MgCoB (P4/nmm)
functional: r2SCAN meta-GGA
DOS(EF): 0.21 per eV per atom